DFT results

SrMg₃SiN₄ (I4₁/a, no. 88)
functional: DFT (r2SCAN)
first-neighbor distance r(Si–N): 1.76 angstrom
first-neighbor distance r(Mg–N): 2.00 angstrom
first-neighbor distance r(Sr–N): 2.64 angstrom

Tl2Cr3O12 (Pbcn)
functional: DFT (r2SCAN)
first-neighbor distance r(Cr–O): 1.56 angstrom
first-neighbor distance r(Tl–O): 2.20 angstrom

Cu₃AmTe₃ (R-3, no. 148)
functional: DFT (r2SCAN)
first-neighbor distance r(Cu–Te): 2.58 angstrom
first-neighbor distance r(Am–Te): 3.14 angstrom

Ta₃Cu (Cmmm, no. 65)
functional: DFT (r2SCAN)
first-neighbor distance r(Ta–Cu): 2.68 angstrom
NN Ta–Ta separation: 2.77 angstrom

Cs2MoBrCl6 (P-1)
functional: r2SCAN+U+rVV10
first-neighbor distance r(Mo–Cl): 2.36 angstrom
first-neighbor distance r(Br–Cl): 2.96 angstrom
first-neighbor distance r(Cs–Cl): 3.51 angstrom

AcCoN₃ (C2/m, no. 12)
functional: DFT (r2SCAN)
NN N–N separation: 1.18 angstrom
first-neighbor distance r(Co–N): 1.66 angstrom
first-neighbor distance r(Ac–N): 2.54 angstrom

CsRbCeBr₆ (P-31c, no. 163)
functional: r2SCAN+rVV10
first-neighbor distance r(Ce–Br): 2.79 angstrom
first-neighbor distance r(Rb–Br): 3.44 angstrom
first-neighbor distance r(Cs–Br): 3.55 angstrom

Pd₅Cu₅B₂ (F-43m, no. 216)
functional: DFT (r2SCAN)
first-neighbor distance r(Pd–B): 2.14 angstrom
NN Cu–Cu separation: 2.48 angstrom

Pt₂MnAl (P4/mmm, no. 123)
functional: DFT (r2SCAN)
first-neighbor distance r(Pt–Al): 2.62 angstrom
first-neighbor distance r(Pt–Mn): 2.77 angstrom

TiVIr₂ (Amm2, no. 38)
functional: DFT (r2SCAN)
first-neighbor distance r(Ti–V): 2.54 angstrom
first-neighbor distance r(Ti–Ir): 2.65 angstrom

LiGd₃S₄ (Pm-3m, no. 221)
functional: DFT (r2SCAN)
first-neighbor distance r(Gd–S): 2.78 angstrom
first-neighbor distance r(Li–S): 2.78 angstrom

Fr2HgTe2 (C2/m)
functional: r2SCAN+rVV10
first-neighbor distance r(Hg–Te): 2.62 angstrom
first-neighbor distance r(Fr–Te): 3.95 angstrom